Q: What does r2SCAN with spin–orbit coupling give for n-type carriers in AgBiZnO4 (silver bismuth zinc oxide) [Imma] (remark: The undoped crystal's own electrons and holes change the coefficient by 10 μV/K or more up to 10²⁰ per cm³ at 300 K, up to 10²⁰ at 600 K and up to 10²⁰ at 900 K, and the second set's often at heavier doping and lower temperature too. Those values hang on the overlap, and on giving electrons and holes the same relaxation time. r2SCAN can close a real gap. HSE06 gives these bands a gap of 0.37 eV)?
A: The max. power factor/τ (T = 300 K) is 2.4 ×10¹⁰ W/(m K² s), the max. power factor/τ (T = 600 K) is 6.5 ×10¹⁰ W/(m K² s) and the max. power factor/τ (T = 900 K) is 11 ×10¹⁰ W/(m K² s).

Q: What does DFT (PBEsol) give for a (100) film of Ta3W2Mo (about 8 Å thick (on the ordered crystal's own axes), with Nb for the outermost W)?
A: The mean nearest-neighbor separation is 2.644 angstrom, the thickness t measured between outermost atomic centres is 7.088 angstrom and the nearest-neighbour separation between a substitutional atom and the host film is 2.567 angstrom.

Task: estimate the r2SCAN+rVV10 result for BaSnO3 (100) on an Al4C3 (0001) substrate.
Answer: W_sep 1.68 J/m2, shortest distance across the interface 1.97 angstrom and interface dipole potential -0.56 eV

Task: estimate the r2SCAN+rVV10 result for the (100) surface of Ga4SbAs3 [P-43m] (ending in half a plane of SbAs over 2 Ga, from the bulk band edges).
Answer: surface EA 4.54 eV